monoclinic tellurium(IV) chloride (C2/c)
functional: r2SCAN+rVV10
nearest neighbours (Te–Cl): 2.34 Å